{"formula": "ScZrTi2As2", "sg": "I4mm", "xc": "r²SCAN", "cell volume V (12 atoms) [Å³]": 212.8}
{"formula": "B2 TaRu", "sg": "Pm-3m", "xc": "r²SCAN", "cell volume V [Å³]": 31.52, "number of formula units Z": 1}
{"formula": "Ta4CoNi", "sg": "I422, No. 97", "xc": "GGA-PBE", "cell volume V [Å³]": 187.7, "number of atoms in the cell": 12}
{"formula": "tetragonal tungsten monoboride", "xc": "revPBE+D3", "cell volume V [Å³]": 162.1, "number of formula units Z": 8}
{"formula": "TaAl2", "sg": "Fddd, No. 70", "xc": "EAM (force field)", "cell volume V [Å³]": 420.5, "number of atoms in the cell": 24}
{"formula": "antifluorite Mg2Ge", "sg": "Fm-3m", "xc": "MACE-MPA-0 (a learned potential that was trained on PBE), at its own relaxed structure and not DFT's", "cell volume V (Z = 4) [Å³]": 260.5, "volume per atom [Å³]": 21.71}
{"formula": "CdI2-type titanium ditelluride", "xc": "r2SCAN+rVV10", "cell volume V (Z = 1) [Å³]": 82.16}
{"formula": "Sc2Ti3C5", "sg": "C2/m", "xc": "GGA-PBE", "cell volume V (20 atoms) [Å³]": 222.0}
{"formula": "spinel silicon nitride", "xc": "r2SCAN+rVV10", "cell volume V [Å³]": 460.9, "number of atoms in the cell": 56, "volume per atom [Å³]": 8.230}
{"formula": "SrCaGa4I8", "sg": "I-4, No. 82", "xc": "r²SCAN", "cell volume V [Å³]": 1042, "number of formula units Z": 2}
{"formula": "Sr2PdH4", "sg": "I4/mmm, No. 139", "xc": "GGA-PBEsol", "cell volume V [Å³]": 200.2, "number of atoms in the cell": 14}
{"formula": "Au3In", "sg": "Fm-3m, No. 225", "xc": "TPSS", "cell volume V (16 atoms) [Å³]": 295.1}
{"formula": "InSbSe3", "sg": "Pnma, No. 62", "xc": "r2SCAN+rVV10", "cell volume V (Z = 4) [Å³]": 542.0, "volume per atom [Å³]": 27.10}
{"formula": "Li2ZnSiSe2Te2", "sg": "C2, No. 5", "xc": "PET-MAD-S 1.6+D3(BJ) (machine-learned potential)", "cell volume V [Å³]": 395.9, "number of atoms in the cell": 16}
{"formula": "Ni4Cu5Ru3", "sg": "P3m1, No. 156", "xc": "r²SCAN", "cell volume V (Z = 1) [Å³]": 143.5}
{"formula": "ZrHfO4", "sg": "I41/a, No. 88", "xc": "PET-OMAD-S (machine-learned potential)", "cell volume V (24 atoms) [Å³]": 263.5}
{"formula": "RuNbO5", "sg": "P21/c, No. 14", "xc": "r2SCAN+rVV10", "cell volume V (28 atoms) [Å³]": 314.2}
{"formula": "Y4InN2S", "sg": "P-6m2, No. 187", "xc": "r²SCAN", "cell volume V (8 atoms) [Å³]": 156.6, "volume per atom [Å³]": 19.58}
{"formula": "Pt8AgAu", "sg": "P2/m, No. 10", "xc": "PET-OMat-S (machine-learned potential)", "cell volume V (10 atoms) [Å³]": 159.5}
{"formula": "zirconium trisulfide", "sg": "P21/m, No. 11", "xc": "PBE+D3(BJ)", "cell volume V [Å³]": 161.9, "number of formula units Z": 2, "volume per atom [Å³]": 20.24}
{"formula": "Ba2SrNa", "sg": "P4mm, No. 99", "xc": "PET-MAD-S 1.6 (machine-learned potential)", "cell volume V (Z = 1) [Å³]": 224.4, "volume per atom [Å³]": 56.09}
{"formula": "2H-niobium disulphide", "xc": "rev-vdW-DF2", "remark": "doubtful: a label or description may not fit the structure that was computed", "cell volume V (Z = 2) [Å³]": 116.2}
{"formula": "PbSiGe2", "sg": "Pmm2, No. 25", "xc": "HISS", "cell volume V [Å³]": 101.9, "number of formula units Z": 1}
{"formula": "AgZr3", "sg": "P-6m2, No. 187", "xc": "HSE", "cell volume V [Å³]": 88.13, "number of formula units Z": 1, "volume per atom [Å³]": 22.03}